Calculated properties

Q: What does DFT (r2SCAN) give for cubic BiTe in Fm-3m, No. 225?
A: The cell volume is 270.6 Å³ and the number of formula units Z is 4.